Computed values

formula; space group; case; theory; remark; result
Sm2ReC2; Pnma; -; r2SCAN; -; ρλ figure of merit along the worst transport axis 37.6 ×10⁻¹⁶ Ω m²
Ca10Bi4O3; I4/mmm; -; HSE06; -; theoretical electronic band gap 0.00 eV
Mn2NbAl; Fm-3m; (110) surface, ending in Mn2NbAl over Mn2NbAl; r2SCAN; -; "local magnetic moment of the topmost Mn atoms 3.66 μ_B; local magnetic moment of the topmost Nb atoms 1.14 μ_B"
Mg4TiN4; P-1; at 300 K; r2SCAN; -; "wavenumber below which vibrational modes carry 50% of the heat current 104 cm⁻¹; wavenumber below which vibrational modes carry 90% of the heat current 242 cm⁻¹"
NiRh9Pt2; P4/mmm; -; r2SCAN with spin–orbit coupling; -; spin magnetization μ₀M 0.25 T
Hg2Cr2O8·H2O; C2/c; -; r2SCAN+rVV10 shifted to the HSE06 gap; -; "refractive index in the long-wavelength limit 2.16; electronic part of the relative permittivity (εel) 4.67; n at 589 nm 2.26; optical anisotropy Δn in the long-wavelength limit 0.114; birefringence at 589 nm 0.122; Abbe number (νd) 15"
In5GaBi2; Pbam; -; r2SCAN+rVV10; -; ρλ figure of merit along the worst transport axis 16.5 ×10⁻¹⁶ Ω m²
BaSi7N10; Pc; Si self-interstitial; DD-RSH-CAM; -; "trap level Et − Ev (-2/-4) 4.92 eV; trap depth Ec − Et (-2/-4) 1.39 eV"
U2CuSb4; P-4m2; -; r2SCAN; -; net magnetization 0.00 μB per atom
Cu11Al9; P2/m; -; r2SCAN; -; "average Bader volume per Cu atom 17.3 Å^3; average Bader volume per Al atom 8.9 Å^3"
CsKCd2P2; P-3m1; -; r2SCAN; -; "lowest zone-center optical phonon frequency (negative if imaginary) 46.83 cm⁻¹; mean phonon thermal conductivity κph at a temperature of 300 K 1.848 W/m-K; phonon thermal conductivity perpendicular to the c-axis at room temperature 2.401 W/m-K; lattice contribution to the c-axis thermal conductivity at room temperature 0.743 W/m-K; average lattice thermal conductivity of the isotopically pure crystal at room temperature 1.872 W/m-K"
B1 YAs; -; -; PBEsol; -; "shear modulus 55 GPa; Young's modulus 134 GPa"
TlMnCrO6; C2; -; r2SCAN+U; -; "absolute local spin moment on Mn including SOC 2.58 μ_B; absolute local spin moment on Cr including SOC 1.20 μ_B; net spin moment μS from a spin-orbit calculation 4.00 μB per formula unit"
amorphous B20C27N18H35 (2.820 g/cc); -; -; r2SCAN+rVV10; "a learned potential made the glass; the glass is under strong stress; this method failed its lab check; its conductivities tend to be low"; "Allen-Feldman thermal conductivity at room temperature 1.80 W/m-K; thermal diffusivity D at room temperature 0.784 mm²/s"
Pt5ZnBi; P4/mmm; -; r2SCAN; -; "shear modulus 58.5 GPa; Young's modulus 158 GPa; Poisson ratio (ν) 0.35; density ρ 17.1 g/cm^3; inverse volume compressibility 179 GPa; elastic anisotropy index Aᵁ 0.43"
Sr2MgCrN4; Pmmn; -; r2SCAN; -; "number of electrons in occupied 3d states per Cr atom 4.2; chromium 3d band centre (filled states only, valence band top at zero) -3.58 eV; number of electrons in occupied 2p states per N atom 4.4; nitrogen 2p band centre (filled states only, valence band top at zero) -2.33 eV"
BeCu2Br4; I-42m; -; MACE-MPA-0 (machine-learned potential); without LO-TO splitting; top zone-centre optical mode 439 cm⁻¹
tetragonal Ca4As2O(001)/eulytite-type Bi4Ge3O12(100) heterointerface; -; -; r2SCAN+rVV10 with HSE06 band edges; -; valence band offset Ev(Ca4As2O) − Ev(Bi4Ge3O12) 2.61 eV
olivine LiScGeO4; -; electron carriers; HSE06 with spin–orbit coupling; -; "largest ratio of power factor to scattering time at room temperature 3.0 ×10¹⁰ W/(m K² s); largest ratio of power factor to scattering time at 600 K 8.1 ×10¹⁰ W/(m K² s); largest ratio of power factor to scattering time at 900 K 14 ×10¹⁰ W/(m K² s)"
MgAg2Cu; I4/mmm; -; PBEsol; -; "density of electronic states g(E) within roughly 0.2 eV on either side of the Fermi level 0.294 states/eV per atom; avg. Fermi velocity vF 12.03 10⁵ m/s; GH 32.99 GPa; isotropic Young's modulus in the Voigt–Reuss–Hill (VRH) scheme 89.24 GPa; C11 124.8 GPa; C12 90.19 GPa"
LiBa2NbO6; Fm-3m; -; PBEsol; without LO-TO splitting; top zone-centre optical mode 695 cm⁻¹
LaMgAu2Zn; I-4m2; -; r2SCAN; -; volume 21.8 Å3/atom
Bi2S3; P21/c; -; PET-OMat-S+D3(BJ) (machine-learned potential); -; lowest zone-center optical phonon frequency (negative if imaginary) 22.21 cm⁻¹
ZrTa2C2; R-3m; partner: Cu(111); r2SCAN+rVV10; -; "DFT (r2SCAN+rVV10) work of adhesion to the copper (111) surface 2.95 J/m^2; ratio of work of adhesion to work of cohesion for the interface with Cu(111) (DFT, r2SCAN+rVV10) 0.79; excess energy per unit area of the interface with copper (111) at the r²SCAN+rVV10 level 1.44 J/m^2"